{"formula": "Sn2Sr6O", "sg": "P2_1/c", "xc": "r2SCAN meta-GGA", "unit cell volume (18 atoms) [Å³]": 591.1}
{"formula": "Ni2CoMgC", "sg": "P4/mmm", "xc": "DFT (PBEsol)", "cell volume [Å³]": 52.87, "number of formula units Z": 1}
{"formula": "iron tetraphosphide", "sg": "C222_1", "xc": "MACE-MPA-0 (machine-learned potential)", "volume of the conventional unit cell (Z = 4) [Å³]": 277.9}
{"formula": "LaLi2KAs2", "sg": "P-3m1", "xc": "r2SCAN meta-GGA", "unit cell volume [Å³]": 148.6, "number of atoms in the cell": 6}
{"formula": "Ga3La", "sg": "Pmmn", "xc": "HSE12s", "cell volume V (Z = 2) [Å³]": 174.2, "volume per atom [Å³]": 21.77}
{"formula": "Rb3GeTe3", "sg": "C2/c", "xc": "r²SCAN+rVV10", "volume of the unit cell [Å³]": 2223, "number of atoms in the cell": 56, "volume per atom [Å³]": 39.69}
{"formula": "Al2Zn4Sc3", "sg": "C2/m", "xc": "PET-OMat-S (machine-learned potential)", "unit cell volume (18 atoms) [Å³]": 323.4}
{"formula": "MnNBr", "sg": "P-6m2", "xc": "DFT-LDA", "remark": "not the ground state", "unit cell volume [Å³]": 99.42, "number of atoms in the cell": 6}
{"formula": "iridium sesquioxide", "sg": "Pm", "xc": "r2SCAN meta-GGA", "volume of the conventional unit cell [Å³]": 888.8, "number of formula units Z": 16, "volume per atom [Å³]": 11.11}
{"formula": "vanadium(IV) telluride", "sg": "P-3m1", "xc": "r²SCAN+rVV10", "unit cell volume [Å³]": 77.31, "number of formula units Z": 1}
{"formula": "Rh4Ba3Ge4", "sg": "I-43m", "xc": "DFT (PBE)", "unit-cell volume [Å³]": 497.2, "number of formula units Z": 2, "volume per atom [Å³]": 22.60}
{"formula": "tantalum monoarsenide", "sg": "I4_1md", "xc": "PET-OMat-S+D3(BJ) (machine-learned potential)", "cell volume (Z = 4) [Å³]": 136.7}